DFT results

crystal  space group  functional  result
barium chromium tantalum oxide Ba4CrTa3O12  #229  r2SCAN+U  reflectance trough wavelength 710 nm; reflectance at the dip 2 %
rubidium lead chloride RbPb2Cl5  #14  HSE  enthalpy of formation -1.47 eV per atom
BePH  #12  r2SCAN+rVV10  principal component of the electric field gradient at the hydrogen site 1.76 ×10²¹ V/m²; H quadrupolar asymmetry parameter ηQ 0.02; modulus of the hydrogen nuclear quadrupole coupling e²Qq/h 0.122 MHz; H NQR frequency ν_NQR (highest line) 0.092 MHz
C30H24CdN4O8  #2  r2SCAN+rVV10  conduction-band density-of-states effective mass 6.6 m0; electron effective density of states (Nc) at 300 K 4.2e+20 per cm³; energy separation between the two lowest conduction bands 0.56 eV; density-of-states mass md* for holes 13 m0; effective density of states at the valence band edge at 300 K 1.1e+21 per cm³; valence-band separation Ev1 − Ev2 0.02 eV